Simulation summary

Calculations on TiMnIr2 (P4/mmm) with r2SCAN + SOC yield a m_orb(Mn) for M ∥ c of 0.051 Bohr magnetons and an Ir orbital moment for magnetization along the b axis of -0.012 Bohr magnetons.
With r2SCAN + SOC, we obtain for CoIr (No. 123) a m_orb(Co) for M ∥ c of 0.061 Bohr magnetons.